Task: estimate the r2SCAN result for trigonal Co₁₆Ir₃ (P3̄m1).
Answer: density ρ 11.43 g/cm3, cohesion energy 5.04 eV/atom and DOS(E_F) 0.78 per eV per atom

Q: What does r2SCAN give for hexagonal ZrTiAs₂(112̄0) (P6₃mc) (5.5 Å film)?
A: The E_vac − E_F is 4.16 eV.

Task: estimate the r2SCAN result for CaCu2O4 (I41/amd).
Answer: cell volume per atom 13.1 Å3/atom

Q: What does LDA give for Li2V2Se3S (P3m1)?
A: The CBM effective mass is 0.98 m0.

Q: What does HSE06 give for In3Ga5P2As6 (R3m) (+1.6% biaxial strain in the (0001) plane)?
A: The calculated smallest direct gap is 0.580 eV, the elastic strain energy is 5.624 meV/atom and the half-trace of the in-plane stress tensor (compression negative) is 2.256 GPa.

Task: estimate the r2SCAN result for MoN2 (P-6m2).
Answer: calculated VBM–CBM gap 1.04 eV

Task: estimate the LDA result for full-Heusler Co₂MnSb (at 3 GPa) (remark: without LO-TO splitting).
Answer: highest optical phonon frequency at Γ 251 cm⁻¹

Task: estimate the r2SCAN result for BaCa(CO3)2 (P321) (at 300 K).
Answer: lattice thermal conductivity along [001] 1.6 W/m·K

Q: What does r2SCAN give for monoclinic La₇Rh₁₇P₁₂ (C2/m)?
A: The g(E_F) is 0.40 per eV per atom.

Task: estimate the r2SCAN result for tetragonal Ag₂AuSb (P4/mmm).
Answer: C_abs/V of a small sphere in water (400–700 nm) 19 μm²/μm³ and C_abs/V of a small sphere in water (700–1350 nm) 4.6 μm²/μm³

Task: estimate the r²SCAN + spin-orbit coupling result for holes in the valence band of monoclinic NaInCr₂O₈·2H₂O (C2/m).
Answer: Seebeck coefficient at 900 K and a carrier concentration of 1e+18 cm⁻³ 843 μV/K, Seebeck coefficient at 900 K and a carrier concentration of 1e+19 cm⁻³ 645 μV/K, Seebeck coefficient at 900 K and a carrier concentration of 1e+20 cm⁻³ 447 μV/K and Seebeck coefficient at 900 K and a carrier concentration of 1e+21 cm⁻³ 252 μV/K

Q: What does r2SCAN give for cubic NbVMn₄ (F4̄3m)?
A: The highest spin moment in any atom-centred sphere is 2.63 μB.

Q: What does TASK give for trigonal NbW₃Se₇Te (P3m1)?
A: The near-Fermi-level density of states (DOS, window half-width ≈ 0.4 eV) is 0.224 states/eV per atom.

Task: estimate the HSE06 result for rhombohedral PrUO₄ (R3̄m) (remark: 4f moments left out).
Answer: maximum absolute local magnetic moment on U (atomic-sphere integration) 0.87 μB

Q: What does PBEsol give for MnFe2Co4Pd2 (P3m1)?
A: The lattice parameter along the a axis is 2.553 angstrom, the cell parameter along the c axis is 18.54 angstrom, the density ρ is 9.762 g/cm3 and the mean nearest-neighbour distance is 2.463 angstrom.

Task: estimate the r2SCAN result for Rb3BiO3 (P213).
Answer: square root of the per-axis mean-square displacement (MSD) of Rb at 0 K 0.053 angstrom, square root of the per-axis mean-square displacement (MSD) of Bi at 0 K 0.038 angstrom and square root of the per-axis mean-square displacement (MSD) of O at 0 K 0.073 angstrom

Q: What does r2SCAN give for triclinic Cu₂InAlSeS₃ (P1)?
A: The high-frequency relative permittivity is 7.28, the ionic dielectric constant is 2.47, the optical refractive index is 2.70, the birefringence magnitude is 0.041, the below-gap reflectance is 0.211 and the optical polarizability is 26.5 Å³ per formula unit.

Q: What does r2SCAN give for a Cl-on-S substitution in monoclinic K₂Cd₂STe₂ (C2/m) (1 in 4)?
A: The lattice parameter along the a axis is 14.58 angstrom, the cell length b is 4.694 angstrom, the cell parameter along the c axis is 8.174 angstrom, the avg. dopant–NN distance (2 neighbors) is 2.757 angstrom and the relative variation of the volume per atom is 1.274 %.

Q: What does r2SCAN give for tetragonal Zr₂NiPdCu₂Al₂ (P4̄m2)?
A: The shortest Zr–Cu bond length is 2.65 angstrom, the shortest Zr–Ni bond length is 2.65 angstrom, the shortest Cu–Al bond length is 2.68 angstrom, the shortest Ni–Al bond length is 2.68 angstrom and the shortest Pd–Al bond length is 2.71 angstrom.

Q: What does HSE06+D3(BJ) give for triclinic C₄H₁₂Br₆O₄Ta₂ (P1̄) (at 0.5 GPa) (remark: without LO-TO splitting)?
A: The highest optical phonon frequency at Γ is 3202 cm⁻¹.

Task: estimate the r²SCAN+rVV10 result for orthorhombic Rb₃Li₂I₅ (Imm2).
Answer: formation enthalpy -1.57 eV/atom

Task: estimate the r2SCAN result for cubic EuPd₃B (Pm3̄m).
Answer: maximum local magnetic moment 6.71 μB, saturation magnetisation μ_0M_s 0.00 T, abs((N_↑ − N_↓)/(N_↑ + N_↓)) at E_F 0.00 % and min(E_non-FM) − E_FM -12 meV per magnetic atom

Q: What does r2SCAN give for Ti4TaIn (C2/m)?
A: The shortest Ti–Ti distance is 2.76 angstrom, the shortest Ti–Ta bond length is 2.84 angstrom and the shortest Ti–In bond length is 2.91 angstrom.

Task: estimate the r2SCAN result for the (001) surface of LaPd2SbP (P4/nmm) (ending in half a plane of Pd over Sb).
Answer: surface energy 1.22 J m⁻²

Q: What does r²SCAN+U give for monoclinic Zn₂NiTeO₆ (C2/c)?
A: The cell volume per atom is 10.8 Å3/atom.

Q: What does r²SCAN+rVV10 give for non-crystalline Te-As-Sb (35 at.% As and 12 at.% Sb, balance Te) (remark: a learned potential made the glass; this method failed its lab check; its conductivities tend to be low)?
A: The κ_AF at 100 K is 0.129 W/m·K, the κ_AF at 150 K is 0.134 W/m·K, the κ_AF at 200 K is 0.136 W/m·K, the κ_AF at 250 K is 0.136 W/m·K, the κ_AF at 400 K is 0.137 W/m·K and the κ_AF at 500 K is 0.138 W/m·K.

Q: What does HSE06 + spin-orbit coupling give for Si0.59375Ge0.28125Sn0.125/Ge on Ge(001)?
A: The barrier height for holes going from Si₀.₅₉₃₇₅Ge₀.₂₈₁₂₅Sn₀.₁₂₅ to Ge is -0.295 eV, the calculated bandgap of Si₀.₅₉₃₇₅Ge₀.₂₈₁₂₅Sn₀.₁₂₅ is 0.761 eV and the calculated bandgap of Ge is 0.716 eV.

Task: estimate the r2SCAN result for monoclinic boron carbide (B₄C) (Cm).
Answer: static k value 7.8
In experiments on B4C (rhombohedral, R-3m), the static permittivity is 10.

Task: estimate the rev-vdW-DF2 result for Hf4MnRh3 (P4/mmm).
Answer: near-Fermi-level density of states (DOS, window half-width ≈ 0.4 eV) 0.692 states/eV per atom

Task: estimate the Boltzmann equation in r²SCAN+rVV10 result for hexagonal Sr₂Pr₃As₄Br (P6₃/mmc) (temperature: 300) (remark: without scattering by electrons).
Answer: orientation-averaged phonon thermal conductivity at 300 K from r²SCAN Boltzmann transport calculations 3.38 W/m·K, lattice thermal conductivity along the least conductive direction at 300 K (dispersion-corrected r2SCAN) 1.33 W/m·K and r2SCAN+rVV10 anisotropy ratio (max/min) of the lattice thermal conductivity at 300 K 3.3

Task: estimate the r2SCAN result for Ta2NiRuSn2 (I-42d).
Answer: maximum TSM electromechanical coupling k² 3.6 %, maximum effective transverse piezoelectric coefficient e_31,f 1.05 C m⁻² and maximum harvesting FOM (e_31,f)²/(ε_0ε_r) 4.0 GPa

Task: estimate the r²SCAN+rVV10 result for Y4RhTe3 (P2/c).
Answer: average net Bader charge per Y atom 1.69 e, average net Bader charge per Rh atom -2.49 e and average net Bader charge per Te atom -1.42 e